Computed values

When CdBr₂/Bi₂Se₃ bilayer is calculated with r2SCAN+rVV10 with HSE06 band edges (remark: this method failed a lab check: barrier for holes), the valence band lineup (Bi₂Se₃ measured from CdBr₂) is 1.57 eV.
We ran r2SCAN+rVV10 with HSE06 band edges on HfS2 on MoS2 (remark: this method failed a lab check: barrier for holes) and found that its valence band lineup (MoS₂ measured from HfS₂) is 0.630 eV.
We ran r2SCAN+rVV10 with HSE06 band edges on GaGeTe/WTe₂ bilayer (remark: this method failed a lab check: barrier for holes) and found that its valence band lineup (WTe₂ measured from GaGeTe) is 0.572 eV.